DFT results

HSE06+D3(BJ) gives Br$_\text{Te}$ (site 4 of 4) in monoclinic Ga$_8$Te$_4$SeS$_3$ (Pm) (site fraction 1/8) (remark: doubtful: it includes the strain energy of another functional's geometry) a substitution energy of 0.6 eV.

GGA-PBEsol predicts that Zn$_\text{Ga}$ in monoclinic Cu$_2$Ga$_2$S$_3$Te (C2) (site fraction 1/8) has a substitution energy of 0.2 eV.